Computed values

Sn5SbTe4 (space group I4/m) by r²SCAN+rVV10 → N(E$_{F}$) including spin-orbit coupling 0.37 per eV per atom